r²SCAN+rVV10 predicts that Sn2SeS3 (Cm) (at 300 K) has a frequency at which the normalised accumulated lattice thermal conductivity reaches 50% of 48 cm^-1 and a frequency at which the normalised accumulated lattice thermal conductivity reaches 90% of 111 cm^-1. DFT (LDA) gives NaPt2S3 (R-3m, No. 166) a volume per atom of 19.5 Å^3/atom.